Calculated properties

Q: What does r²SCAN give for YWN3 (space group Ama2, orthorhombic) (at 300 kelvin)?
A: The median free path (heat carriers) is 40 nm, the median speed (heat carriers) is 3.0 km/s and the median lifetime (heat carriers) is 12 ps.

Task: estimate the r²SCAN result for Mg2ZnAs2 (space group P3m1, trigonal).
Answer: rms displacement along one axis at 298 K (Mg) 0.117 Å, rms displacement along one axis at 298 K (Zn) 0.112 Å and rms displacement along one axis at 298 K (As) 0.094 Å